Formula & Symmetry & Case & Method & Remark & Result \\
\hline
Sr2SiSeS3 & P21 & - & r2SCAN & - & volume 26.0 Å³ per atom \\
monoclinic CsAsO$_{2}$ (cesium metaarsenite) & No. 9 & gap: HSE06, wavelength: 589, thickness: 500 & r2SCAN+rVV10 & - & computed E$_{P}$ at the smallest direct gap 1.43 eV \\
hexagonal TbMn$_{6}$GaGe$_{5}$ & No. 187 & - & r2SCAN & 4f moments left out & magnetic moment per atom 0.00 μB per atom \\
rhombohedral RbSe$_{3}$Cl & No. 160 & - & SevenNet-l3i5 (machine-learned potential) & doubtful: it relaxed to a cell whose proportions differ from the given one's by over 8% & lowest Γ-point phonon frequency excluding acoustic modes (imaginary reported as negative) 23.16 1/cm \\